DFT results

Within MACE-MPA-0 (machine-learned potential), TiIr3Al8 in Cmmm is found to have a unit cell volume (Z = 2) of 425.0 Å³ and a volume per atom of 17.71 Å³.